Simulation summary

* Ca-doped Al9Ga27N36: HSE06 with charge correction, and PBE+U band edges corrected to HSE06 level above the valence edge 0.8996 eV
* Ca in a 250 nm thick Ga21In15N36 layer doped to 3 × 10¹⁶ cm⁻³: VASP (HSE06 on PBE+U geometries) level above the valence edge 0.4753 eV, open-circuit voltage 1.49 V, log10 of the dark current -25.6 A/cm²
* Sr-doped Ga17In19N36 layer with a thickness of 10 nm: VASP (HSE06 on PBE+U geometries) level above the valence edge 0.8015 eV, log10 of the SRH lifetime -9.50 s, log10 of the internal quantum efficiency at 10 A/cm² -2.43 %
* Sr-doped Ga25In11N36 layer with a thickness of 10 nm: VASP (HSE06 on PBE+U geometries) level above the valence edge 0.8286 eV, barrier to electron capture 0.402 eV, log10 of the SRH lifetime -5.00 s, internal quantum efficiency at 1000 A/cm² 52.6 %
* Li–O in 30 nm of Al4Ga14In18N36: VASP (PBE+U) level above the valence edge 0.7538 eV, barrier to electron capture 0.0959 eV, log10 of the SRH lifetime -8.61 s
* As-doped Ga34In2N36: HSE06 with charge correction, and PBE+U band edges corrected to HSE06 level above the valence edge 0.5121 eV